First-principles data

Yb2OsH6 [Fm-3m] (temperature: 300) was studied in DFT (r2SCAN), where its r2SCAN BTE lattice thermal conductivity along c at room temperature equals 8.97 W/m·K.